Computed values

Q: What does r2SCAN+rVV10 give for BaPb₂C₂O₆F₂ (R3̄m)?
A: The modulus of rigidity is 28 GPa and the Young's modulus (Y) is 72 GPa.

Task: estimate the r2SCAN+U result for NbFeBiNaO₆ (R3).
Answer: modulus of rigidity 57 GPa and Young's modulus (Y) 144 GPa

Q: What does DFT (r2SCAN) give for SrTcO3 (Pnma)?
A: The modulus of rigidity is 80 GPa and the Young's modulus (Y) is 210 GPa.

Q: What does r2SCAN+U give for FeY₂SbO₇ (Imma)?
A: The modulus of rigidity is 103 GPa and the Young's modulus (Y) is 260 GPa.

Task: estimate the DFT (r2SCAN) result for Mn2Pt4Cu3 (C2/m).
Answer: modulus of rigidity 71.0 GPa, Young's modulus (Y) 189 GPa, Poisson's ratio 0.33, density ρ 14.4 g/cm³, hydrostatic bulk modulus 189 GPa and universal anisotropy index A^U 0.82

Task: estimate the DFT (r2SCAN) result for AlCuTeSe (I2₁2₁2₁).
Answer: modulus of rigidity 28.7 GPa, Young's modulus (Y) 74.7 GPa, Poisson's ratio 0.30, density ρ 5.05 g/cm³, hydrostatic bulk modulus 62.1 GPa and universal anisotropy index A^U 0.73

Q: What does DFT (r2SCAN) give for tetragonal ZrOS (P4/nmm)?
A: The modulus of rigidity is 93 GPa and the Young's modulus (Y) is 238 GPa.

Q: What does DFT (r2SCAN) give for Sn2GeO6 (P-421m)?
A: The modulus of rigidity is 109 GPa and the Young's modulus (Y) is 280 GPa.

Task: estimate the DFT (r2SCAN) result for Tl₂Pd₃Se₂ (R3̄m).
Answer: modulus of rigidity 18.3 GPa, Young's modulus (Y) 49.4 GPa, Poisson's ratio 0.35, density ρ 9.88 g/cm³, hydrostatic bulk modulus 52.6 GPa and universal anisotropy index A^U 0.36

Q: What does r2SCAN+U give for CuCoS₂O₈ (P2₁/c)?
A: The modulus of rigidity is 38.6 GPa, the Young's modulus (Y) is 97.5 GPa, the Poisson's ratio is 0.26, the density ρ is 3.79 g/cm³, the hydrostatic bulk modulus is 58.1 GPa and the universal anisotropy index A^U is 1.1.

Q: What does DFT (r2SCAN) give for AlCe₃C (Pm3̄m)?
A: The modulus of rigidity is 45.3 GPa, the Young's modulus (Y) is 108 GPa, the Poisson's ratio is 0.19, the density ρ is 6.15 g/cm³, the hydrostatic bulk modulus is 59.1 GPa and the universal anisotropy index A^U is 0.16.

Q: What does DFT (r2SCAN) give for SnZn₂ (Cmcm)?
A: The modulus of rigidity is 22.6 GPa, the Young's modulus (Y) is 61.0 GPa, the Poisson's ratio is 0.35, the density ρ is 7.39 g/cm³, the hydrostatic bulk modulus is 66.7 GPa and the universal anisotropy index A^U is 1.8.

Task: estimate the DFT (r2SCAN) result for MoTa₃ (Fm3̄m).
Answer: modulus of rigidity 63 GPa and Young's modulus (Y) 173 GPa

Task: estimate the DFT (r2SCAN) result for palmierite-type Nb₂Ba₃O₈.
Answer: modulus of rigidity 27 GPa and Young's modulus (Y) 73 GPa

Task: estimate the DFT (r2SCAN) result for In₂Ni₃Mg (Cmmm).
Answer: modulus of rigidity 45.6 GPa, Young's modulus (Y) 122 GPa, Poisson's ratio 0.33, density ρ 8.12 g/cm³, hydrostatic bulk modulus 122 GPa and universal anisotropy index A^U 3.2

Task: estimate the DFT (r2SCAN) result for V₁₀Si₆C (P3̄1m).
Answer: modulus of rigidity 146 GPa, Young's modulus (Y) 358 GPa, Poisson's ratio 0.22, density ρ 5.48 g/cm³, hydrostatic bulk modulus 214 GPa and universal anisotropy index A^U 0.04

Q: What does DFT (r2SCAN) give for AlInHfSc (P4mm)?
A: The modulus of rigidity is 51.2 GPa, the Young's modulus (Y) is 130 GPa, the Poisson's ratio is 0.26, the density ρ is 7.46 g/cm³, the hydrostatic bulk modulus is 91.9 GPa and the universal anisotropy index A^U is 0.57.

Q: What does DFT (r2SCAN) give for B2 CdY (Pm3̄m)?
A: The modulus of rigidity is 31.3 GPa, the Young's modulus (Y) is 80.3 GPa, the Poisson's ratio is 0.28, the density ρ is 6.40 g/cm³, the hydrostatic bulk modulus is 61.6 GPa and the universal anisotropy index A^U is 1.4.

Q: What does r2SCAN+rVV10 give for Cd₅Te₄Se (I4̄)?
A: The modulus of rigidity is 14 GPa and the Young's modulus (Y) is 37 GPa.

Task: estimate the DFT (r2SCAN) result for BiRuY₄ (C2/c).
Answer: modulus of rigidity 16.2 GPa, Young's modulus (Y) 43.8 GPa, Poisson's ratio 0.35, density ρ 6.42 g/cm³, hydrostatic bulk modulus 47.0 GPa and universal anisotropy index A^U 4.9

Task: estimate the DFT (r2SCAN) result for Ga₃AuMg₃Ge₂ (P6̄2m).
Answer: modulus of rigidity 29.7 GPa, Young's modulus (Y) 78.6 GPa, Poisson's ratio 0.32, density ρ 6.32 g/cm³, hydrostatic bulk modulus 73.4 GPa and universal anisotropy index A^U 0.65

Task: estimate the DFT (r2SCAN) result for Pd₃Ta₂ (I4/mmm).
Answer: modulus of rigidity 72.8 GPa, Young's modulus (Y) 195 GPa, Poisson's ratio 0.34, density ρ 14.3 g/cm³, hydrostatic bulk modulus 206 GPa and universal anisotropy index A^U 1.5

Q: What does DFT (r2SCAN) give for Sn₄In₂NiSc₂ (Cmmm)?
A: The modulus of rigidity is 39.9 GPa, the Young's modulus (Y) is 101 GPa, the Poisson's ratio is 0.27, the density ρ is 7.10 g/cm³, the hydrostatic bulk modulus is 72.4 GPa and the universal anisotropy index A^U is 0.50.

Q: What does DFT (r2SCAN) give for Au₃Sr₂Si (Cm)?
A: The modulus of rigidity is 28 GPa and the Young's modulus (Y) is 72 GPa.